Calculated properties

formula; symmetry; case; functional; lattice thermal conductivity within one 100 nm grain (a) [W/(m K)]; lattice thermal conductivity within one 100 nm grain (b) [W/(m K)]; lattice thermal conductivity within one 100 nm grain (c) [W/(m K)]
orthorhombic AuNa2Sb; Cmcm; at 300 K; r2SCAN+rVV10; 0.67; 0.55; 0.95